Computed values

With r2SCAN+rVV10, we obtain for Mo3WTe8 (Imm2) a conventional cell volume (24 atoms) of 619.1 Å³.

Calculations on CaMg2CdTeSe3 (Immm) with rMS-RPBEl yield a conventional cell volume (Z = 2) of 400.6 Å³.

Calculations on alpha-Cr with r2SCAN+D4 yield a conventional cell volume (2 atoms) of 25.62 Å³.

Calculations on Ir4P4TeS3 (R3) with DFT-HSE06 yield a conventional cell volume (hexagonal axes) of 570.7 Å³ and a number of formula units Z of 3.

With MACE-MPA-0 (machine-learned potential), we obtain for Ni6BSi2 (P-62m) a conventional cell volume (Z = 1) of 92.50 Å³.

Calculations on FeO (C2/m) with DFT-r2SCAN yield a conventional cell volume (Z = 4) of 88.88 Å³.

With DFT-r2SCAN, we obtain for SiSeS (C2/m) a conventional cell volume (12 atoms) of 344.2 Å³ and a volume per atom of 28.68 Å³.

With MACE-MPA-0 (machine-learned potential), we obtain for AgAlSSe (R3m) a conventional cell volume (hexagonal axes, Z = 3) of 290.3 Å³.